HSE06 gives Ge2WF8 [P-1] a maximum magnitude of the atomic-sphere moment μ(W) of 0.89 μ_B.